First-principles data

Q: What does PET-MAD-S 1.6 (machine-learned potential) give for AgCNTe [Pnnm]?
A: The cell volume is 404.8 Å³ and the number of atoms in the cell is 16.

Q: What does r2SCAN+U give for LiNiVO4 [Cmcm]?
A: The cell volume V (28 atoms) is 293.2 Å³ and the volume per atom is 10.47 Å³.

Q: What does DFT-HSE06 give for TiSnO4 [I41md]?
A: The conventional cell volume is 268.1 Å³, the number of formula units Z is 4 and the volume per atom is 11.17 Å³.

Task: estimate the DFT-r2SCAN result for VCoGa5 [P4/mmm].
Answer: unit cell volume 103.0 Å³ and number of atoms in the cell 7

Task: estimate the r2SCAN+U result for Li5Co3O8 [P2/m].
Answer: cell volume V 127.0 Å³ and number of atoms in the cell 16

Q: What does DFT-r2SCAN give for YbC6 [P63/mmc]?
A: The volume of the unit cell (14 atoms) is 142.8 Å³.

Q: What does MACE-MPA-0 (machine-learned potential) give for YNiCu [Imma]?
A: The unit cell volume is 194.8 Å³, the number of atoms in the cell is 12 and the volume per atom is 16.23 Å³.

Q: What does DFT-PBEsol give for SrCa3Au4 [P3m1]?
A: The unit cell volume (8 atoms) is 232.7 Å³.

Task: estimate the rVV10 result for Cs2CrO4 [Pnma].
Answer: volume of the unit cell 588.3 Å³ and number of atoms in the cell 28

Task: estimate the DFT-r2SCAN result for V2GeC [P63/mmc].
Answer: unit cell volume (8 atoms) 93.84 Å³

Task: estimate the DFT-PBE result for Mg3Sb2 [P-3m1].
Answer: volume of the unit cell 135.1 Å³ and number of atoms in the cell 5

Task: estimate the PET-OMAD-S+D3(BJ) (machine-learned potential) result for PbZrO3 [Amm2].
Answer: volume of the unit cell (10 atoms) 141.3 Å³

Task: estimate the vdW-DF3-opt1 result for zinc-blende ZnS [F-43m].
Answer: volume of the unit cell 154.4 Å³ and number of formula units Z 4

Q: What does DFT-PBEsol give for HfTiGe [Fmmm]?
A: The volume of the conventional unit cell is 412.5 Å³ and the number of formula units Z is 8.

Task: estimate the DFT-PBEsol result for CsNa2TaS4 [I-42m].
Answer: cell volume (16 atoms) 459.6 Å³

Q: What does DFT-PBE give for NbZrO4 [Pc]?
A: The cell volume V is 138.0 Å³, the number of atoms in the cell is 12 and the volume per atom is 11.50 Å³.